Computed values

DFT-r2SCAN predicts that ordered Mg₀.₅Cd₀.₅S (P3m1) has a single-axis rms displacement u_rms (Mg, 298 K) of 0.116 Å, a single-axis rms displacement u_rms (Cd, 298 K) of 0.128 Å and a single-axis rms displacement u_rms (S, 298 K) of 0.112 Å.
DFT-r2SCAN gives BaSrZn2Si2 (P-3m1) a mean Bader charge on barium atoms of 1.25 e, a mean Bader charge on strontium atoms of 1.40 e, a mean Bader charge on zinc atoms of -0.18 e and a mean Bader charge on silicon atoms of -1.14 e.
DFT-PBEsol predicts that Na₄AuIBrCl (P2/m) has a static relative permittivity of 8.
DFT-r2SCAN predicts that ordered Cs₀.₇₅K₀.₂₅F (Cmmm) has an average electron effective mass of 0.50 m_e.
DFT-r2SCAN predicts that the (100) facet of ordered Ba₁.₅Ca₀.₅Zn (P4mm) (terminated by a half layer of Ba₂Zn over BaCaZn) has an average surface stress (fxx + fyy)/2 (positive in tension) of 0.1 N/m.
DFT-r2SCAN gives Sm2SiO4Te (Pbcm) a DOS effective mass md* of the conduction band of 1.2 m_e, a conduction-band effective DOS at 300 K of 3.5e+19 cm⁻³, an energy difference between the first and second conduction bands of 0.07 eV, an effective mass (holes) of 1.1 m_e, a hole DOS effective mass of 2.9 m_e and an effective density of states at the valence band edge at 300 K of 1.3e+20 cm⁻³.
DFT-r2SCAN gives CaScRh (P4/nmm) a bare plasma frequency ωpl of 2.66 eV, an rms band velocity at the Fermi level of 3.81 ×10⁵ m/s, a resistivity–mean free path product (ρλ) of 28.2 ×10⁻¹⁶ Ω m², an ωp,min of 2.47 eV, a highest plasma frequency ωp in any direction of 2.75 eV and a resistivity–mean free path product along the best axis of 28.0 ×10⁻¹⁶ Ω m².
DFT-r2SCAN predicts that Sc₂Zr₃TaN₆ (C2/m) has a 2p orbital population per N atom (occupied states) of 4.2 and a band center ε_2p − EF of occupied N states of -5.23 eV.
DFT-r2SCAN predicts that CaPtO₃ (Cmcm) has a B0 of 170 GPa.
r2SCAN+rVV10 predicts that a-Ta₀.₅₆Ga₀.₃Hf₀.₁₄Ox (remark: a learned potential made the glass) has a harmonic lattice specific heat CV at 500 K of 0.378 J/g·K and a harmonic lattice specific heat CV at 600 K of 0.392 J/g·K.
DFT-r2SCAN gives V₂CrPd₉ (P4/mmm) a largest sphere-integrated spin magnetic moment of 3.50 μB.
DFT-r2SCAN gives La₂Pt₆CuB (R3̄m) a 5d orbital population per La atom (occupied states) of 2.0, a band center ε_5d − EF of occupied La states of -3.18 eV, a 4f orbital population per La atom (occupied states) of 0.2, a band center ε_4f − EF of occupied La states of -2.47 eV, a 5d orbital population per Pt atom (occupied states) of 8.9 and a band center ε_5d − EF of occupied Pt states of -3.23 eV.
DFT-r2SCAN predicts that Tl₂Cu₂S₃ (Pnma) has an energy above the ground-state hull of 38 meV/atom, an E_coh of 3.29 eV/atom, a density of 6.77 g cm⁻³ and an E_form (SOC) of -0.289 eV/atom.
DFT-r2SCAN gives LaBeTiN3 (P21/m) a band gap Eg neglecting spin-orbit coupling (r2SCAN) of 0.62 eV.
HSE06 with spin–orbit coupling predicts that electrons in Ag3BO3 (R-3c) has a thermopower S with 1e+18 carriers/cm³ at 300 K of -425 μV/K, a thermopower S with 1e+19 carriers/cm³ at 300 K of -232 μV/K and a thermopower S with 1e+20 carriers/cm³ at 300 K of -79 μV/K.
DFT-HSE06 gives C₁₅H₁₃ClNO₂PSe (P1̄) a theoretical direct gap Eg^dir of 3.83 eV and a theoretical band gap with SOC of 3.80 eV.